DFT results

r2SCAN predicts that Ca5P8 (C2/m) has a constant-volume specific heat (Cv, 298 K) of 0.641 J/(g K).

r2SCAN predicts that Y2Co2In2C (C2/m) has a V/N of 19.0 Å^3/atom.

r2SCAN gives Ba<sub>2</sub>Mg<sub>3</sub>H<sub>10</sub> (C2/m, No. 12) (evaluated at temperature T = 300 K) a percentage ratio of third-order to harmonic forces under classical thermal sampling of 21, a percentage contribution of four-phonon processes to the scattering of heat-carrying phonons of 8 and a coherence contribution to lattice thermal conductivity in percent of 8.

r²SCAN+rVV10 gives orthorhombic SrN<sub>6</sub>(011) with a cubic rubidium fluoride (100) overlayer an ideal work of separation (W<sub>sep</sub>) of 0.248 J m⁻², a d<sub>min</sub> (film–substrate) of 2.35 Å and an interface dipole potential of -1.08 eV.

r²SCAN+U predicts that Mg<sub>6</sub>MnCrO<sub>8</sub> (P4/mmm, No. 123) has a bulk modulus B of 166 GPa.

CAM-B3LYP predicts that Cd2SnGeP3As (Pc) (remark: doubtful: it includes the strain energy of another functional's geometry) has a total energy with respect to the P1-ordered phase of 57.52 meV per atom.

r²SCAN+rVV10 with HSE06 band edges gives Pnma HfSi(110) on Fm-3m NaCl(100) (remark: this method failed a lab check: a barrier's change between two metals on one substrate) an n-SBH of 2.02 eV and a p-SBH of 4.67 eV.

r2SCAN predicts that Zn3Os on amorphous SiO2 (remark: a learned potential made the glass) has a WF_eff of 3.849 eV, a metal work function after separation from the dielectric of 4.064 eV and an unrelaxed interfacial separation energy per unit area of 0.429 J m⁻².

r2SCAN predicts that Pd<sub>3</sub>SbAs (C2/m, No. 12) has a DOS at the Fermi level of 0.33 per eV per atom.

r2SCAN gives C15 PuPt<sub>2</sub> a Pu 6d contribution to N(E<sub>F</sub>) in states per eV per Pu atom of 0.33, a Pu 5f contribution to N(E<sub>F</sub>) in states per eV per Pu atom of 1.50 and a Pt 5d contribution to N(E<sub>F</sub>) in states per eV per Pt atom of 0.29.

r2SCAN predicts that Ca2ZnGa (Fm-3m) has a shear elastic modulus of 27 GPa and a Young's modulus of 66 GPa.

r²SCAN with spin–orbit coupling predicts that CB electrons in CdZnTeSe (I2<sub>1</sub>2<sub>1</sub>2<sub>1</sub>, No. 24) has a thermopower at 300 K for a doping level of 1e+18 cm⁻³ of -212 μV K⁻¹ and a thermopower at 300 K for a doping level of 1e+19 cm⁻³ of -72 μV K⁻¹.

r²SCAN+rVV10 gives tetragonal barium orthoplumbate (001) with a B2 TmTl(100) overlayer (remark: this method failed a lab check: work of separation) an ideal work of separation (W<sub>sep</sub>) of 3.58 J m⁻².

r²SCAN with spin–orbit coupling gives mobile holes (h⁺) in cubic PtBi<sub>2</sub> (remark: The undoped crystal's own electrons and holes change the coefficient by 10 μV/K or more up to 10²¹ per cm³ at 300 K, up to 10²¹ at 600 K and up to 10²¹ at 900 K, and the second set's often at heavier doping and lower temperature too. Those values hang on the overlap, and on giving electrons and holes the same relaxation time. HSE06 gives these bands no gap) a maximum PF/τ at 300 K of 6.6 ×10¹⁰ W/(m K² s), a maximum PF/τ at 600 K of 10 ×10¹⁰ W/(m K² s) and a maximum PF/τ at 900 K of 6.3 ×10¹⁰ W/(m K² s).

rev-vdW-DF2 gives CrB (Cmcm, No. 63) a magnetic moment of 0.00 μ_B/atom.

r2SCAN predicts that AgSnSb (F-43m, No. 216) (under uniaxial strain of +1.5% in the [001] direction) (remark: without LO-TO splitting) has an ω<sub>max</sub>(Γ) of 105 1/cm.

AM05 gives Sr<sub>2</sub>LuPO<sub>6</sub> (Fm-3m, No. 225) an orientationally averaged effective hole mass (harmonic average) of 1.504 m_0.

PBEsol predicts that Hf2GeN (P63/mmc) has an electrical resistivity at 300 K of 15.7 μΩ·cm.

r2SCAN predicts that Ir<sub>2</sub>CrGa (P4/mmm, No. 123) has a magnitude of the Ga quadrupole coupling constant of 13.2 MHz and a highest Ga NQR frequency of 6.62 MHz.

r²SCAN with spin–orbit coupling predicts that CB electrons in AgIr(SO<sub>4</sub>)<sub>2</sub> (C2/m, No. 12) has a thermopower at 900 K for a doping level of 1e+18 cm⁻³ of -808 μV K⁻¹, a thermopower at 900 K for a doping level of 1e+19 cm⁻³ of -610 μV K⁻¹, a thermopower at 900 K for a doping level of 1e+20 cm⁻³ of -411 μV K⁻¹ and a thermopower at 900 K for a doping level of 1e+21 cm⁻³ of -209 μV K⁻¹.

r2SCAN predicts that Y<sub>4</sub>Cu<sub>2</sub>Ga<sub>5</sub> (P2/m, No. 10) has a real relative permittivity (n² − k²) at 633 nm of -3.6 and a dielectric loss factor ε″ at 633 nm wavelength of 16.

r²SCAN+rVV10 predicts that LaCuSnSe3 (P21/m) has a bulk modulus B of 45 GPa.

HSE06 gives Ag2CoF5 (Pbam) a magnitude of the largest Co magnetic moment within atomic spheres of 2.91 Bohr magnetons, a magnitude of the largest Ag magnetic moment within atomic spheres of 0.21 Bohr magnetons and a magnitude of the largest F magnetic moment within atomic spheres of 0.15 Bohr magnetons.

r2SCAN predicts that TaRu<sub>6</sub>In<sub>5</sub> (Cmmm, No. 65) has a V/N of 16.2 Å^3/atom.